| Crystal | Symmetry | Functional | Plasma frequency [eV] | rms electron group velocity at EF [×10⁵ m/s] | ρ·λ [×10⁻¹⁶ Ω m²] | Lowest Drude plasma frequency [eV] | Largest principal plasma frequency [eV] | Product of resistivity and electron mean free path along the most favourable axis [×10⁻¹⁶ Ω m²] |
|---|---|---|---|---|---|---|---|---|
| Mg-Au-In compound Mg5AuIn2 | Pbam | r2SCAN | 5.82 | 9.09 | 14.0 | 5.46 | 6.21 | 12.8 |